YbAgAl2 (R-3m) | r2SCAN meta-GGA | cell volume per atom: 19.5 A^3/atom
Pt₂ZnAl₂ (P4/mbm, #127) | r2SCAN meta-GGA | unscreened Drude plasma frequency ħω_p: 5.71 eV | lowest of the three principal unscreened plasma energies: 5.02 eV | lowest plasmon energy ħω_pl: 17.76 eV | Q_LSP (−ε′/ε″) at 633 nm: 0.30 | percentage of solar radiation absorbed by an opaque slab: 36 % | fraction of daylight transmitted by a 10-nm-thick film: 21 %
BiSbI₆ (C2, #5) | r2SCAN+rVV10 | energy above the convex hull: 2 meV per atom | cohesion energy: 2.20 eV atom⁻¹ | theoretical density: 5.36 g/cc | formation enthalpy with spin-orbit coupling: -0.391 eV atom⁻¹
Sc₂BiTe (P6₃/mmc, #194), (101̄0) surface | r2SCAN meta-GGA | vacuum work function: 3.97 eV